DFT results

La2PtZn3Al4 (#115) by r2SCAN -> resistivity times mean free path along worst axis 18.7 ×10⁻¹⁶ Ω m²
In5GaSn4 (#123) by r2SCAN -> resistivity times mean free path along worst axis 8.14 ×10⁻¹⁶ Ω m²
Mg2PdSn2 (#12) by r2SCAN -> resistivity times mean free path along worst axis 30.9 ×10⁻¹⁶ Ω m²
Ag3Ni2PtO6 (#12) by r²SCAN+U -> resistivity times mean free path along worst axis 35.6 ×10⁻¹⁶ Ω m², spin polarisation of current 100 %